Calculated properties

AlAgSiTe4 (#82), mobile electrons by r2SCAN with spin–orbit coupling => largest ratio of power factor to scattering time at 300 K 2.9 ×10¹⁰ W/(m K² s), largest ratio of power factor to scattering time at 600 K 9.4 ×10¹⁰ W/(m K² s), largest ratio of power factor to scattering time at 900 K 17 ×10¹⁰ W/(m K² s)
C5H10BrN3O (P-1) by r2SCAN+rVV10 => Pugh's ratio B/G 3.56, longitudinal wave speed c_L 3.24 km s⁻¹, transverse sound velocity 1.46 km s⁻¹, Debye-averaged speed of sound 1.65 km s⁻¹, Debye temperature θ_D 230 K, minimum lattice thermal conductivity κ_min 0.75 W/(m K)
HfSc2Ca3As6 (#12) by r²SCAN => unscreened Drude ħω_p 3.22 eV, minimum unscreened plasma energy over polarizations 2.50 eV, ħω of the lowest plasmon 16.33 eV, solar absorptance of an opaque sample 60 %, T_vis of a 10 nm film 43 %, hyperbolic spectral bandwidth Δ(ħω) 0.00 eV
Li4O18 (#14) by r²SCAN => vibrational free energy F_vib at T = 50 K 62 meV/atom, vibrational free energy F_vib at T = 100 K 57 meV/atom, vibrational free energy F_vib at T = 200 K 36 meV/atom, vibrational free energy F_vib at T = 298 K 7 meV/atom, vibrational free energy F_vib at T = 600 K -120 meV/atom, vibrational free energy F_vib at T = 1000 K -343 meV/atom
Ni3O4 (Fd-3m) by r²SCAN => degree of spin polarisation at the Fermi energy -100 %
amorphous silicon boron lanthanum oxynitride (B/(Si+B+La) = 0.17, La/(Si+B+La) = 0.15, N/(N+O) = 0.6) by r2SCAN+rVV10 (remark: a learned potential made the glass) => Cahill-Pohl lower limit to the thermal conductivity at 300 K 1.2 W/(m K), high-temperature amorphous limit of thermal conductivity (Cahill–Pohl) 1.5 W/(m K), longitudinal wave velocity 6.91 km s⁻¹, transverse acoustic velocity 3.82 km s⁻¹
B3 aluminum antimonide (100)/stannite-type Cu2CdGeTe4(001) heterojunction by r2SCAN+rVV10 with HSE06 band edges => valence band step from Cu2CdGeTe4 to AlSb 0.488 eV, conduction band step from Cu2CdGeTe4 to AlSb 1.52 eV
Ga2AgPd6 (#69) by GGA-PBEsol => density of states within about 0.4 eV of the Fermi energy 0.382 states/eV per atom, G_VRH 49.64 GPa, VRH Young's modulus 136.1 GPa, Γ-point frequency of the computational cell's topmost phonon branch 219.5 cm⁻¹, Hill-averaged Poisson ratio 0.371, isotropic aggregate V_P 4.654 km s⁻¹